K2 Se1 Sn1 Te3 Zn1 (Cm); DFT (PBEsol); volume per atom 34.3 Å3/atom
Ag3 Cd1 (Pm-3m); HSE03; volume per atom 18.5 Å3/atom